- VCr₂Ge (No. 131): r²SCAN hull distance 44 meV atom⁻¹, cohesive energy (E_coh) 4.02 eV/atom, density of states at the Fermi level 0.49 per eV per atom, unrenormalized Sommerfeld coefficient γ0 4.64 mJ/(mol K²), density ρ 7.42 g/cm^3
- Ti₃Mn₂Cu (No. 123): r²SCAN hull distance 21 meV atom⁻¹, cohesive energy (E_coh) 4.18 eV/atom, density of states at the Fermi level 0.97 per eV per atom, unrenormalized Sommerfeld coefficient γ0 13.80 mJ/(mol K²), density ρ 6.08 g/cm^3
- TaCoGa₅ (No. 123): r²SCAN hull distance 87 meV atom⁻¹, cohesive energy (E_coh) 3.97 eV/atom, density of states at the Fermi level 0.37 per eV per atom, unrenormalized Sommerfeld coefficient γ0 6.02 mJ/(mol K²), density ρ 9.23 g/cm^3, spin-orbit-corrected formation energy per atom -0.128 eV/atom
- RbMoTeO6 (P312): PBEsol+DMFT electronic specific heat coefficient 7.650 mJ/(mol K²)
- BaRh₂GeAs (No. 107), (001)-plane biaxial strain: +3%: PBEsol+DMFT electronic specific heat coefficient 8.460 mJ/(mol K²)
- Ta₆AlSb (No. 200): r²SCAN hull distance 47 meV atom⁻¹, cohesive energy (E_coh) 6.89 eV/atom, density of states at the Fermi level 1.33 per eV per atom, unrenormalized Sommerfeld coefficient γ0 25.12 mJ/(mol K²), density ρ 14.31 g/cm^3, spin-orbit-corrected formation energy per atom -0.166 eV/atom
- YCu₄Al (No. 65): r²SCAN hull distance 0.0 meV atom⁻¹, cohesive energy (E_coh) 4.21 eV/atom, density of states at the Fermi level 0.46 per eV per atom, unrenormalized Sommerfeld coefficient γ0 6.54 mJ/(mol K²), density ρ 6.80 g/cm^3
- Mg₁₄ZnCoO₁₆ (No. 123): r²SCAN+U constant-volume heat capacity at 50 K 22 J/(mol K), constant-volume heat capacity at 100 K 147 J/(mol K), constant-volume heat capacity at 200 K 442 J/(mol K), constant-volume heat capacity at 298 K 595 J/(mol K), constant-volume heat capacity at 600 K 739 J/(mol K), constant-volume heat capacity at 1000 K 778 J/(mol K)